Compound  Space group  Case  Functional  Result
In2GaBSb4  Pmm2, orthorhombic  -  PET-OMAD-S (machine-learned potential)  mean atomic volume 28 Å3/atom
RaS  P63/mmc, hexagonal  -  DFT (LDA)  theoretical energy gap 1.8 eV
Cu2AlBSe4  I-4, tetragonal  absolute temperature 600 K  DFT-r2SCAN  frequency ω at which the normalized cumulative κ_L of 100 nm grains reaches 50% 46 cm-1; frequency ω at which the normalized cumulative κ_L of 100 nm grains reaches 90% 103 cm-1
Be5TiN4  R3m, rhombohedral  -  DFT-HSE06  theoretical E_g^dir 2.26 eV